First-principles data

We ran r2SCAN meta-GGA on D023 ZrAl3 (space group I4/mmm) and found that its permittivity at 633 nm (ε1) is 5.8 and its permittivity at 633 nm (ε2) is 33.
We ran r2SCAN meta-GGA on Rh2SbAs (space group Pmn21, No. 31) and found that its permittivity at 633 nm (ε1) is 7.9 and its permittivity at 633 nm (ε2) is 22.
We ran r2SCAN meta-GGA on Pd7LaP2 (space group I4/mmm, No. 139) and found that its permittivity at 633 nm (ε1) is 6.9 and its permittivity at 633 nm (ε2) is 17.
When RhNi9Fe2 (space group P4/mmm, No. 123) is calculated with r2SCAN meta-GGA, the permittivity at 633 nm (ε1) is -13 and the permittivity at 633 nm (ε2) is 31.
When Pd4Zr3P4 (space group Immm, No. 71) is calculated with r2SCAN meta-GGA, the permittivity at 633 nm (ε1) is 5.3 and the permittivity at 633 nm (ε2) is 19.
We ran r2SCAN meta-GGA on InCu3La2 (space group Fmmm, No. 69) and found that its permittivity at 633 nm (ε1) is -8.5 and its permittivity at 633 nm (ε2) is 9.1.
When Ca3Rh2In3 (space group P-62m) is calculated with r2SCAN meta-GGA, the permittivity at 633 nm (ε1) is -4.2 and the permittivity at 633 nm (ε2) is 11.
We ran r2SCAN meta-GGA on WNb2Ta2Ti4 (space group P-1, No. 2) and found that its permittivity at 633 nm (ε1) is -4.3 and its permittivity at 633 nm (ε2) is 14.
We ran r2SCAN meta-GGA on Cu4AuZn3 (space group Pmma) and found that its permittivity at 633 nm (ε1) is -19 and its permittivity at 633 nm (ε2) is 7.2.
When Bi3Te4 (space group Cmmm, No. 65) is calculated with r2SCAN+rVV10, the permittivity at 633 nm (ε1) is -6.4 and the permittivity at 633 nm (ε2) is 39.
When CaYCu3 (space group Cmcm) is calculated with r2SCAN meta-GGA, the permittivity at 633 nm (ε1) is -12 and the permittivity at 633 nm (ε2) is 9.2.
When SrCaInAl (space group F-43m) is calculated with r2SCAN meta-GGA, the permittivity at 633 nm (ε1) is -8.3 and the permittivity at 633 nm (ε2) is 13.